1. Cd2TeSe (P-4m2): DFT-r2SCAN volume of the conventional unit cell 127.8 Å³, number of formula units Z 1
2. Nb2AlGa (Fdd2): MACE-MPA-0 (machine-learned potential) volume of the conventional unit cell 531.5 Å³, number of formula units Z 8
3. WSTe (R3m): PBE+D3(BJ) volume of the conventional unit cell (hexagonal axes) 182.2 Å³, number of atoms in the cell 9
4. CsTa2O5F (Pna21): DFT-r2SCAN volume of the conventional unit cell 582.8 Å³, number of atoms in the cell 36